Simulation summary

rhombohedral Ba6Re2N6O (R-3, No. 148); SOGGA; magnetic moment per formula unit 0.00 μB
3C-SiC (F-43m); r2SCAN; total spin moment 0.00 μB per formula unit
triclinic Sc3TaMo4O20 (P-1, No. 2); r2SCAN+U (remark: the magnetic order is undecided); total magnetic moment 2.00 μB/formula unit
cubic Sr2HfTcO6 (Fm-3m, No. 225); r2SCAN; total spin moment 0.00 μB per formula unit